{"compound": "tetragonal Co₄Be₃Ga₂", "space_group": "P4/mmm", "method": "r2SCAN meta-GGA", "conventional cell volume [Å³]": 185.6, "number of atoms in the cell": 18, "volume per atom [Å³]": 10.31}
{"compound": "rhombohedral Hf₂MoB₆", "space_group": "R3̄m", "method": "r2SCAN meta-GGA", "unit cell volume (hexagonal axes, 27 atoms) [Å³]": 255.7, "volume per atom [Å³]": 9.470}
{"compound": "SrZnF4", "space_group": "P21/c", "method": "r2SCAN meta-GGA", "unit cell volume (Z = 4) [Å³]": 331.9}
{"compound": "trigonal BiGaTeO₆", "space_group": "P312", "method": "HSE06 hybrid DFT", "unit-cell volume (Z = 1) [Å³]": 115.4}